Task: estimate the HSE06 result for orthorhombic CeZr2MoO8 (cerium zirconium molybdenum oxide) in #65.
Answer: sizes of the largest moments within atomic spheres (Mo) 1.08 μB

Task: estimate the HSE06 result for hexagonal Ba5Ga6 intermetallic in #193.
Answer: sizes of the largest moments within atomic spheres (Ba) 0.12 μB

Task: estimate the HSE06 result for tetragonal Rb2TlNi2F7 (rubidium thallium nickel fluoride) in #139.
Answer: sizes of the largest moments within atomic spheres (Ni) 1.75 μB

Q: What does HSE06 give for triclinic CuTc2O8 (copper technetium oxide) in #2?
A: The sizes of the largest moments within atomic spheres (Cu) is 0.77 μB.